DFT results

1. La4Pt3Te (P63/mmc): r²SCAN E above hull 21 meV atom⁻¹, cohesive energy (E_coh) 5.78 eV atom⁻¹, Fermi-level density of states 0.19 per eV per atom, γ_band 3.52 mJ/(mol K²), density 9.00 g/cm^3, formation energy with SOC -1.356 eV atom⁻¹
2. Na5O6Os (No. 12): r²SCAN Cv(50 K) 34 J/(mol K), Cv(100 K) 102 J/(mol K), Cv(200 K) 197 J/(mol K), Cv(298 K) 241 J/(mol K), Cv(600 K) 282 J/(mol K), Cv(1000 K) 293 J/(mol K)
3. inverse perovskite InNSc3: r²SCAN vibrational entropy at 50 K 7.0 J/(mol K), vibrational entropy at 100 K 32.5 J/(mol K), vibrational entropy at 200 K 85.5 J/(mol K), vibrational entropy at 298 K 126.5 J/(mol K), vibrational entropy at 600 K 207.5 J/(mol K), vibrational entropy at 1000 K 269.5 J/(mol K)
4. CoCr4MnS8 (No. 216): r²SCAN Cv(50 K) 42 J/(mol K), Cv(100 K) 144 J/(mol K), Cv(200 K) 266 J/(mol K), Cv(298 K) 307 J/(mol K), Cv(600 K) 337 J/(mol K), Cv(1000 K) 344 J/(mol K)
5. beta-BaO14P4V2: r2SCAN+U Cv(50 K) 50 J/(mol K), Cv(100 K) 132 J/(mol K), Cv(200 K) 258 J/(mol K), Cv(298 K) 336 J/(mol K), Cv(600 K) 449 J/(mol K), Cv(1000 K) 494 J/(mol K)
6. ordered MgS0.5Te0.5 (No. 122): r²SCAN lowest zone-centre optic mode frequency (negative when imaginary) 72.73 1/cm, isotropically averaged linear thermal expansion coefficient (TEC) at 300 K 5.337 10⁻⁶/K, average Grüneisen parameter at 300 K 0.563, molar heat capacity at constant pressure and 300 K 45.54 J/(mol K), S_298.15 62.82 J/(mol K)
7. GeSe3Ti (No. 148), at 3 GPa: PBEsol+DMFT coefficient of the T-linear term in the electronic heat capacity 9.600 mJ/(mol K²)
8. GeIrV (No. 187): r²SCAN E above hull 119 meV atom⁻¹, cohesive energy (E_coh) 5.67 eV atom⁻¹, Fermi-level density of states 0.60 per eV per atom, γ_band 4.20 mJ/(mol K²), density 12.12 g/cm^3, formation energy with SOC -0.435 eV atom⁻¹
9. Au4CaPd2 (No. 139): PBEsol+DMFT coefficient of the T-linear term in the electronic heat capacity 5.306 mJ/(mol K²)
10. ScI3 (R-3): r2SCAN+rVV10 vibrational entropy at 50 K 39.6 J/(mol K), vibrational entropy at 100 K 86.8 J/(mol K), vibrational entropy at 200 K 147.2 J/(mol K), vibrational entropy at 298 K 185.2 J/(mol K), vibrational entropy at 600 K 254.0 J/(mol K), vibrational entropy at 1000 K 304.8 J/(mol K) [experiment: standard entropy 197.5 J/(mol K) (FeCl3 type, 298 K)]
11. MnRu2Li (R-3m): PBEsol+DMFT coefficient of the T-linear term in the electronic heat capacity 24.320 mJ/(mol K²)
12. Ga4Ni8Sc3 (No. 225): r²SCAN E above hull 19 meV atom⁻¹, cohesive energy (E_coh) 4.58 eV atom⁻¹, Fermi-level density of states 0.74 per eV per atom, γ_band 26.2 mJ/(mol K²), density 7.31 g/cm^3
13. PdSe5Ta2 (No. 63): r2SCAN+rVV10 E above hull 27 meV atom⁻¹, cohesive energy (E_coh) 5.12 eV atom⁻¹, Fermi-level density of states 0.12 per eV per atom, γ_band 2.32 mJ/(mol K²), density 7.78 g/cm^3, formation energy with SOC -0.789 eV atom⁻¹
14. Ag4BaLi8 (No. 139): r²SCAN E above hull 18 meV atom⁻¹, cohesive energy (E_coh) 2.14 eV atom⁻¹, Fermi-level density of states 0.37 per eV per atom, γ_band 11.3 mJ/(mol K²), density 3.96 g/cm^3
15. IrPd2Te4 (No. 12): r²SCAN E above hull 91 meV atom⁻¹, cohesive energy (E_coh) 3.76 eV atom⁻¹, Fermi-level density of states 0.49 per eV per atom, γ_band 8.12 mJ/(mol K²), density 9.43 g/cm^3, formation energy with SOC -0.262 eV atom⁻¹
16. nickel arsenic sulfide (NiAsS) (No. 31): PBEsol+DMFT coefficient of the T-linear term in the electronic heat capacity 5.841 mJ/(mol K²)
17. Ge3MoSiW (No. 38), 1 + 1 superlattice: PBEsol+DMFT coefficient of the T-linear term in the electronic heat capacity 1.812 mJ/(mol K²)
18. AsGeMo (No. 12): r²SCAN E above hull 55 meV atom⁻¹, cohesive energy (E_coh) 4.29 eV atom⁻¹, Fermi-level density of states 0.11 per eV per atom, γ_band 0.78 mJ/(mol K²), density 8.00 g/cm^3
19. SiTiW (No. 62): r²SCAN E above hull 10 meV atom⁻¹, cohesive energy (E_coh) 6.35 eV atom⁻¹, Fermi-level density of states 0.42 per eV per atom, γ_band 2.97 mJ/(mol K²), density 9.48 g/cm^3, formation energy with SOC -0.563 eV atom⁻¹
20. Sr3Zn4Si4 (Immm): r²SCAN E above hull 9 meV atom⁻¹, cohesive energy (E_coh) 3.16 eV atom⁻¹, Fermi-level density of states 0.29 per eV per atom, γ_band 7.5 mJ/(mol K²), density 4.48 g/cm^3
21. Fe2Ta3Zr2 (No. 12): PBEsol+DMFT coefficient of the T-linear term in the electronic heat capacity 15.057 mJ/(mol K²)
22. GaO3Rh (No. 148): r²SCAN vibrational entropy at 50 K 2.5 J/(mol K), vibrational entropy at 100 K 14.5 J/(mol K), vibrational entropy at 200 K 48.0 J/(mol K), vibrational entropy at 298 K 80.0 J/(mol K), vibrational entropy at 600 K 153.0 J/(mol K), vibrational entropy at 1000 K 213.5 J/(mol K)
23. I2La2P (No. 164): r2SCAN+rVV10, harmonic, at constant volume constant-volume heat capacity at 298 K (r2SCAN, harmonic approximation) 120.0 J/(mol K)
24. niobium carbide (NbC) (No. 187): PBEsol+DMFT coefficient of the T-linear term in the electronic heat capacity 4.286 mJ/(mol K²) [experiment: NbC (Fm-3m): Sommerfeld coefficient 2.84 mJ/(mol K²) (nearly stoichiometric composition)]
25. ScHfNi2Ga4 (Amm2): r²SCAN E above hull 0.0 meV atom⁻¹, cohesive energy (E_coh) 4.53 eV atom⁻¹, Fermi-level density of states 0.23 per eV per atom, γ_band 4.40 mJ/(mol K²), density 8.53 g/cm^3, formation energy with SOC -0.643 eV atom⁻¹
26. amorphous Fe48Co22Ni19P11: r²SCAN (remark: a learned potential made the glass) phonon entropy at 300 K 3.49 k_B per atom, energy of zero-point motion 38.2 meV atom⁻¹
27. AlFe2Mo (No. 225): PBEsol+DMFT (remark: not the ground state) coefficient of the T-linear term in the electronic heat capacity 21.084 mJ/(mol K²)
28. Al3Pd2Yb (No. 191): r²SCAN E above hull 0.0 meV atom⁻¹, cohesive energy (E_coh) 4.34 eV atom⁻¹, Fermi-level density of states 1.04 per eV per atom, γ_band 14.70 mJ/(mol K²), density 7.34 g/cm^3, formation energy with SOC -0.850 eV atom⁻¹
29. In8Sr2Zn (No. 123): r²SCAN E above hull 92 meV atom⁻¹, cohesive energy (E_coh) 2.49 eV atom⁻¹, Fermi-level density of states 0.45 per eV per atom, γ_band 11.8 mJ/(mol K²), density 6.50 g/cm^3
30. NbRuTa6 (No. 139): r²SCAN E above hull 7 meV atom⁻¹, cohesive energy (E_coh) 7.73 eV atom⁻¹, Fermi-level density of states 0.85 per eV per atom, γ_band 16.08 mJ/(mol K²), density 15.36 g/cm^3, formation energy with SOC -0.179 eV atom⁻¹
31. GeSe4Si3Y8 (No. 166): r²SCAN E above hull 25 meV atom⁻¹, cohesive energy (E_coh) 5.35 eV atom⁻¹, Fermi-level density of states 0.14 per eV per atom, γ_band 5.3 mJ/(mol K²), density 4.92 g/cm^3
32. Ba2ScZrO6 (Fm-3m): GGA-PBEsol lowest zone-centre optic mode frequency (negative when imaginary) 36.22 1/cm, isotropically averaged linear thermal expansion coefficient (TEC) at 300 K 7.232 10⁻⁶/K, average Grüneisen parameter at 300 K 1.233, molar heat capacity at constant pressure and 300 K 219.1 J/(mol K), S_298.15 273.7 J/(mol K)